DFT results

We ran LDA on PtPdSi [#216] and found that its formation enthalpy is -0.71 eV/atom.

When CaTe2F10 [#15] is calculated with HSE06, the calculated Eg^dir is 6.93 eV, the calculated fundamental gap including spin–orbit effects is 6.68 eV and the calculated lowest direct energy gap with spin–orbit effects is 6.83 eV.